Computed values

formula & space group & case & functional & remark & result \\
\hline
PaKO$_2$S & P4mm & - & hybrid DFT (HSE06) & - & calculated direct gap E$_g$^dir 3.86 eV; calculated band gap with SOC 3.24 eV; calculated minimum direct band gap with spin-orbit coupling 3.61 eV \\
GaInNSb & Pm & using the InGaNAs cell parameters & TM & - & near-Fermi-level density of states (DOS, window half-width ≈ 0.2 eV) 0.316 states/eV per atom \\
BiBa$_3$Sb & P2$_1$/c & - & r²SCAN+rVV10 & - & effective electron mass along c* 0.22 m_0; a-axis electron effective mass 0.25 m_0; effective electron mass in the b direction 0.37 m_0 \\
GeN$_2$S$_2$O$_8$F$_6$ & P2$_1$/c & - & rev-vdW-DF2 & - & cell volume per atom 13.9 Å³/atom \\
SnIn & P4/mmm & superlattice with 3/3 periodicity & r²SCAN-L & - & near-Fermi-level density of states (DOS, window half-width ≈ 0.4 eV) 0.499 states/eV per atom \\
Zr2Cr2Si2C & C2/m & - & DFT (r2SCAN) & - & Zr 4d PDOS per atom integrated over occupied states 3.0; band center ε_4d − E$_F$ of occupied Zr states -2.73 eV; Cr 3d PDOS per atom integrated over occupied states 5.2; band center ε_3d − E$_F$ of occupied Cr states -2.43 eV; Si 3p PDOS per atom integrated over occupied states 3.0; band center ε_3p − E$_F$ of occupied Si states -3.69 eV \\
zinc-blende GaSb & F$\bar{4}$3m & complex formed by an antimony vacancy and a gallium antisite on the antimony site & DFT (r2SCAN) & Ga_Sb–v_Sb can rearrange into a lower defect; v_Sb can rearrange into a lower defect & pair binding energy (energy released on pairing) for ($\mathrm{Ga_{Sb}}$–$\mathrm{V_{Sb}}$)$^{1-}$ from $\mathrm{Ga_{Sb}}^{2-}$ + $\mathrm{V_{Sb}}^{1+}$ 0.63 eV \\
In$_2$ZnSe$_2$S$_2$ & P1 & free holes & r²SCAN + spin-orbit coupling & - & Seebeck coefficient S at T = 900 K and doping concentration 1e+18 cm⁻³ 702 μV/K; Seebeck coefficient S at T = 900 K and doping concentration 1e+19 cm⁻³ 504 μV/K; Seebeck coefficient S at T = 900 K and doping concentration 1e+20 cm⁻³ 313 μV/K; Seebeck coefficient S at T = 900 K and doping concentration 1e+21 cm⁻³ 153 μV/K \\
NiYBaO$_4$ & Pnma & - & hybrid DFT (HSE06) & - & magnetic moment 0.00 μ_B/atom \\
CsCeIn2Cl6 & R3 & - & r²SCAN+U shifted to the HSE06 gap & - & refractive index in the long-wavelength limit 1.70; clamped-ion dielectric permittivity ε(∞) 2.89; n at 589 nm 1.73; double refraction at long wavelengths 0.009; birefringence at a wavelength of 589 nm 0.010; Abbe coefficient 34 \\
Pu$_2$CsCl$_5$ & Immm & - & r²SCAN+rVV10 shifted to the HSE06 gap & - & refractive index in the long-wavelength limit 2.44; clamped-ion dielectric permittivity ε(∞) 5.95; n at 589 nm 1.61; double refraction at long wavelengths 0.675; birefringence at a wavelength of 589 nm 0.454; lowest photon energy with direct absorption coefficient α$_{dir}$ ≥ 1 μm⁻¹ 1.17 eV \\
InSnAu$_2$ & Fm$\bar{3}$m & - & RPA@r²SCAN & doubtful: it includes the strain energy of another functional's geometry & E$_{form}$ -0.03 eV atom⁻¹ \\
Pd4Cu3Ag & P4/mmm & - & DFT (r2SCAN) & - & average interband contribution to Im(ε) in the 800–2500 nm range 25 \\
ordered BiTe$_{0.5}$S$_{2.5}$ & Cmcm & - & hybrid DFT (HSE06) & - & calculated monolayer band gap 1.31 eV \\
Mo$_6$VTa$_2$ & C2/m & - & DFT (r2SCAN) & - & D(E$_F$) with spin-orbit interaction 0.47 per eV per atom \\
Ca5SnTe6 & C2/m & holes & r²SCAN + spin-orbit coupling & - & peak thermoelectric power factor per relaxation time at 300 K 12 ×10¹⁰ W/(m K² s); peak thermoelectric power factor per relaxation time at 600 K 23 ×10¹⁰ W/(m K² s); peak thermoelectric power factor per relaxation time at 900 K 28 ×10¹⁰ W/(m K² s) \\
P2$_1$/m TiS$_3$ (001)/Fd$\bar{3}$m Si (111) heterojunction & - & - & r²SCAN+rVV10 with HSE06 band edges & - & valence band offset ΔE$_v$ (positive if lower in the substrate) 0.292 eV; conduction band offset ΔE$_c$ (positive if lower in the substrate) 0.263 eV \\
MoSn$_2$F$_8$ & P$\bar{1}$ & - & r²SCAN+U+rVV10 & - & Weiss constant θ 1.0 K \\
ordered Ge$_{0.75}$Si$_{0.25}$ & P$\bar{4}$m2 & (101) face, 2 Ge termination above GeSi, from the bulk band edges & hybrid DFT (HSE06) & - & CBM depth below vacuum 4.12 eV \\
Ru$_4$Sc$_{11}$ & Fm$\bar{3}$m & - & DFT (r2SCAN) & - & modulus of rigidity (G) 23.6 GPa; elastic modulus (E) 65.4 GPa; ν 0.39; ρ 5.03 g/cc; incompressibility K 97.3 GPa; A$_U$ 0.22 \\
R$\bar{3}$m SmSI (0001)/P6$_3$mc BeO (10$\bar{1}$0) stack & - & - & r²SCAN+rVV10 & - & interface separation energy 0.25 J/m2; minimum distance across the interface d$_{min}$ 3.40 Å; interface dipole potential step ΔV -0.05 eV \\
ThTe3 & P21/m & - & r²SCAN+rVV10 & - & cell volume per atom 35.7 Å³/atom \\
Ag$_4$Rb$_2$S$_3$ & C2/m & sulfur vacancy, Wyck. 4i, x/a = 0.03, y/b = 0, z/c = 0.77 & r²SCAN with HSE06 band edges & further charges may be stable & trap level E$_t$ − E$_v$ (0/2+) 0.40 eV; trap depth E$_c$ − E$_t$ (0/2+) 0.53 eV \\
Ti3MnPd4 & P4/mmm & - & DFT (r2SCAN) & - & cell volume per atom 15.3 Å³/atom \\